| Formula | Space group | Method | Remark | Result |
|---|---|---|---|---|
| orthorhombic TaB | No. 62 | r2SCAN+SOC | - | volume of the unit cell (8 atoms) 89.84 Å³; volume per atom 11.23 Å³ |
| orthorhombic Pt₃Ni₃Co₄ | No. 65 | DFT-PBEsol | doubtful: it relaxed to a cell whose proportions differ from the given one's by over 8% | volume of the unit cell 239.0 Å³; number of formula units Z 2 |
| cubic Al₂NiRh | No. 225 | SevenNet-l3i5 (machine-learned potential) | - | volume of the unit cell (Z = 4) 207.0 Å³ |
| LiFe2Pd3Al6 | C2/m | DFT-r2SCAN | - | volume of the unit cell (Z = 4) 649.0 Å³; volume per atom 13.52 Å³ |
| tetragonal GaInSbAs | No. 129 | DFT-HSE06 | - | volume of the unit cell 186.0 Å³; number of formula units Z 2 |
| C20H14F4O4 | P-1 | r2SCAN+rVV10 | - | volume of the unit cell 407.0 Å³; number of atoms in the cell 42; volume per atom 9.690 Å³ |
| B20 CoSi | No. 198 | PW91 | - | volume of the unit cell 87.74 Å³; number of formula units Z 4 |
| monoclinic Cu₇Ni₃ | No. 12 | r2SCAN+rVV10 | - | volume of the unit cell 218.8 Å³; number of formula units Z 2 |
| WTe7S16 | R-3m | HSE06+D3 | - | volume of the unit cell (hexagonal axes, 72 atoms) 1652 Å³ |
| monoclinic CrK₃S₃ | No. 12 | r2SCAN+rVV10 | - | volume of the unit cell 776.4 Å³; number of atoms in the cell 28; volume per atom 27.73 Å³ |
| tetragonal Al₄NPAs₂ | No. 121 | GFN1-xTB (tight binding) | - | volume of the unit cell 298.8 Å³; number of atoms in the cell 16 |
| trigonal AlCu₂LaS₄ | No. 152 | r2SCAN+rVV10 | - | volume of the unit cell 476.2 Å³; number of formula units Z 3 |
| cubic BiScBa₂O₆ | No. 225 | PET-MAD-S 1.6 (machine-learned potential) | - | volume of the unit cell (Z = 4) 589.5 Å³ |
| tetragonal AlGaNAs | No. 115 | PET-OMat-S (machine-learned potential) | - | volume of the unit cell (8 atoms) 132.4 Å³ |
| Rb3KCd2Pb2 | Pm | DFT-r2SCAN | - | volume of the unit cell 335.6 Å³; number of formula units Z 1; volume per atom 41.95 Å³ |
| trigonal BiMnSbO₆ | No. 149 | rMS-RPBEl | - | volume of the unit cell 118.9 Å³; number of atoms in the cell 9; volume per atom 13.21 Å³ |